Compound & Symmetry & Functional & Result \\
\hline
SrRh2InGe & P4/nmm, #129 & r2SCAN meta-GGA & absolute value of eQV_zz/h at the indium nucleus 66.1 MHz; highest zero-field quadrupole resonance frequency of the In nuclei 11.0 MHz; main component Vzz of the EFG tensor at Ge -6.18 ×10²¹ V/m²; (Vxx − Vyy)/Vzz at the Ge site 0.00; absolute value of eQV_zz/h at the germanium nucleus 29.3 MHz; highest zero-field quadrupole resonance frequency of the Ge nuclei 4.88 MHz \\
Rb2NaGaAs2 & Ibam, #72 & r2SCAN+rVV10 & absolute value of eQV_zz/h at the sodium nucleus 2.95 MHz; highest zero-field quadrupole resonance frequency of the Na nuclei 1.49 MHz; main component Vzz of the EFG tensor at Ga -0.21 ×10²¹ V/m²; (Vxx − Vyy)/Vzz at the Ga site 0.53; absolute value of eQV_zz/h at the gallium nucleus 0.850 MHz; highest zero-field quadrupole resonance frequency of the Ga nuclei 0.444 MHz \\
LuCu3Al2 & Cmmm & r2SCAN meta-GGA & absolute value of eQV_zz/h at the aluminum nucleus 3.10 MHz; highest zero-field quadrupole resonance frequency of the Al nuclei 0.927 MHz \\
Ag3ZnAl2 & Pmmn & r2SCAN meta-GGA & absolute value of eQV_zz/h at the aluminum nucleus 4.16 MHz; highest zero-field quadrupole resonance frequency of the Al nuclei 1.23 MHz \\
SrMgAg2Zn2 & P-3m1, #164 & r2SCAN meta-GGA & absolute value of eQV_zz/h at the magnesium nucleus 3.62 MHz; highest zero-field quadrupole resonance frequency of the Mg nuclei 1.08 MHz; main component Vzz of the EFG tensor at Ag 6.59 ×10²¹ V/m²; (Vxx − Vyy)/Vzz at the Ag site 0.00; main component Vzz of the EFG tensor at Zn 4.56 ×10²¹ V/m²; (Vxx − Vyy)/Vzz at the Zn site 0.00 \\
Ca2Pd3Au & R-3m, #166 & r2SCAN meta-GGA & absolute value of eQV_zz/h at the palladium nucleus 180 MHz; highest zero-field quadrupole resonance frequency of the Pd nuclei 54.0 MHz \\
NaMgRuCl6 & P-31c & r2SCAN meta-GGA & absolute value of eQV_zz/h at the magnesium nucleus 1.49 MHz; highest zero-field quadrupole resonance frequency of the Mg nuclei 0.446 MHz; main component Vzz of the EFG tensor at Ru 18.3 ×10²¹ V/m²; (Vxx − Vyy)/Vzz at the Ru site 0.03; absolute value of eQV_zz/h at the ruthenium nucleus 204 MHz; highest zero-field quadrupole resonance frequency of the Ru nuclei 61.1 MHz \\
NdAl2Ge2 & P-3m1 & r2SCAN meta-GGA & absolute value of eQV_zz/h at the germanium nucleus 9.83 MHz; highest zero-field quadrupole resonance frequency of the Ge nuclei 1.64 MHz \\
CaGaGe & C2/m & r2SCAN meta-GGA & absolute value of eQV_zz/h at the gallium nucleus 15.9 MHz; highest zero-field quadrupole resonance frequency of the Ga nuclei 8.60 MHz; main component Vzz of the EFG tensor at Ge 4.63 ×10²¹ V/m²; (Vxx − Vyy)/Vzz at the Ge site 0.47; absolute value of eQV_zz/h at the germanium nucleus 21.9 MHz; highest zero-field quadrupole resonance frequency of the Ge nuclei 3.59 MHz \\
CaY2Ge4O12 & Cmme, #67 & r2SCAN meta-GGA & absolute value of eQV_zz/h at the germanium nucleus 51.0 MHz; highest zero-field quadrupole resonance frequency of the Ge nuclei 8.31 MHz \\
Ra3ZnNb2O9 & P-3m1 & r2SCAN meta-GGA & absolute value of eQV_zz/h at the niobium nucleus 6.69 MHz; highest zero-field quadrupole resonance frequency of the Nb nuclei 1.12 MHz \\
CsRbSrI4 & I4mm, #107 & r2SCAN+rVV10 & absolute value of eQV_zz/h at the rubidium nucleus 5.40 MHz; highest zero-field quadrupole resonance frequency of the Rb nuclei 2.70 MHz; main component Vzz of the EFG tensor at Sr -1.34 ×10²¹ V/m²; (Vxx − Vyy)/Vzz at the Sr site 0.00; absolute value of eQV_zz/h at the strontium nucleus 9.88 MHz; highest zero-field quadrupole resonance frequency of the Sr nuclei 1.65 MHz \\
ordered AuIn0.5Ga0.5 & C2/m, #12 & r2SCAN meta-GGA & absolute value of eQV_zz/h at the gallium nucleus 9.62 MHz; highest zero-field quadrupole resonance frequency of the Ga nuclei 4.86 MHz \\
Ca4RuZn & C2/c & r2SCAN meta-GGA & absolute value of eQV_zz/h at the zinc nucleus 3.19 MHz; highest zero-field quadrupole resonance frequency of the Zn nuclei 0.956 MHz \\
BaCd2SbAs & P3m1, #156 & r2SCAN+rVV10 & absolute value of eQV_zz/h at the antimony nucleus 1.82 MHz; highest zero-field quadrupole resonance frequency of the Sb nuclei 0.546 MHz; main component Vzz of the EFG tensor at As -4.53 ×10²¹ V/m²; (Vxx − Vyy)/Vzz at the As site 0.00; absolute value of eQV_zz/h at the arsenic nucleus 34.0 MHz; highest zero-field quadrupole resonance frequency of the As nuclei 17.0 MHz \\
BaMgPtAl & R3m, #160 & r2SCAN meta-GGA & absolute value of eQV_zz/h at the magnesium nucleus 14.2 MHz; highest zero-field quadrupole resonance frequency of the Mg nuclei 4.26 MHz; main component Vzz of the EFG tensor at Al 4.83 ×10²¹ V/m²; (Vxx − Vyy)/Vzz at the Al site 0.00; absolute value of eQV_zz/h at the aluminum nucleus 17.1 MHz; highest zero-field quadrupole resonance frequency of the Al nuclei 5.13 MHz \\